Q: What does r2SCAN give for Co<sub>5</sub>B<sub>2</sub>P (space group I4/mcm)?
A: The L* is 77, the a* (CIELAB colour) is 1 and the b* value is 6.